| formula | symmetry | theory | a-axis electrical conductivity per relaxation time σ/τ of the undoped material at 900 K [×10¹⁸ per Ω m s] | intrinsic b-axis conductivity normalised by the relaxation time τ at 900 K [×10¹⁸ per Ω m s] | c-axis electrical conductivity per relaxation time σ/τ of the undoped material at 900 K [×10¹⁸ per Ω m s] |
|---|---|---|---|---|---|
| Cu2MgSe4Si | Pmn2_1 | r2SCAN with spin–orbit coupling | 0.0018 | 0.0012 | 0.0015 |